Calculated properties

DFT (r2SCAN) gives SrMn$_{3}$HfN$_{5}$ [C2/c] a ρ$_{calc}$ of 6.61 g cm⁻³, a decomposition energy (negative if stable) of 78 meV atom⁻¹ and an atomization energy per atom of 5.10 eV per atom. DFT (r2SCAN) gives Y$_{4}$Mg$_{3}$Ga [P4/mmm] a logarithmic volume derivative of the magnetic moment of -0.84 and an incompressibility K of 49.1 GPa. DFT (LDA) predicts that HfS$_{2}$O$_{6}$ [P-3m1] has a computed min. direct gap of 4.302 eV. DFT (r2SCAN) gives Li$_{2}$UO$_{4}$ [Pnma] a conduction-band density-of-states effective mass of 40 m_0, an effective DOS N$_{c}$ (T = 300 K) of 6.4e+21 cm^-3, an energy separation to the next conduction band of 0.00 eV, an effective mass of a hole (m*$_{h}$) of 3.5 m_0, an effective hole mass for density of states calculations of 9.3 m_0 and a N$_{v}$ at room temperature of 7.2e+20 cm^-3. DFT (r2SCAN) predicts that Cu$_{3}$AsSeS$_{3}$(001) surface [Cm] (CuAs termination above 2 S) has an electron work function of 4.6 eV. r2SCAN with HSE06 band edges predicts that a missing hydrogen atom in TlHCO$_{2}$ [Pnna] has a (0/−) level relative to the valence band maximum of 3.05 eV and a (0/−) level's depth below the conduction band minimum of 1.36 eV. hybrid DFT (HSE06) predicts that Cs$_{3}$FeF$_{6}$ [Fm-3m] has a computed band-gap energy of 5.3 eV. DFT (r2SCAN) gives NbFeAl [Amm2] a K$_{0}$ of 160 GPa. hybrid DFT (HSE06) gives C$_{32}$H$_{24}$N$_{2}$O$_{2}$ [C2] a computed band-gap energy of 3.0 eV. DFT (r2SCAN) gives HfZrFeCu [F-43m] a shear modulus G of 47.2 GPa, a Young's modulus (Y) of 127 GPa, a ν of 0.34, a ρ$_{calc}$ of 9.74 g cm⁻³, an incompressibility K of 133 GPa and an elastic anisotropy index Aᵁ of 0.01. r2SCAN+rVV10 gives the Ni(001)/ZrO2-terminated BaZrO$_{3}$(001) (cubic perovskite type) interface an equilibrium interfacial distance d$_{0}$ of 1.98 angstrom. a fit to the RPA's screening (on r2SCAN's bands) predicts that BaSiAt [I-4] has an inverse screening length of 1.08 Å⁻¹. PET-OMAD-S (machine-learned potential) predicts that a barium atom occupying a lanthanum lattice site in La$_{2}$Pt$_{3}$Ga$_{4}$Al [P-4m2] (1 in 8) (remark: doubtful: it relaxed to a cell whose proportions differ from the given one's by over 8%) has a substitution energy of 1.3 eV. r2SCAN+U+rVV10 predicts that CsAgCo$_{2}$Cl$_{8}$ [P1] has a conduction-band density-of-states effective mass of 11 m_0, an effective DOS N$_{c}$ (T = 300 K) of 9e+20 cm^-3, a separation between the lowest conduction band and the next one of the same spin of 0.07 eV, an effective mass of a hole (m*$_{h}$) of 10 m_0, an effective hole mass for density of states calculations of 9.5 m_0 and a N$_{v}$ at room temperature of 7.4e+20 cm^-3. r2SCAN+rVV10 gives LaHfSe$_{3}$ [C2/m] an absolute local spin moment on Hf including SOC of 0.21 μ_B. DFT (r2SCAN) predicts that Sc$_{5}$C [R-3m] has a computed band-gap energy of 0.0 eV.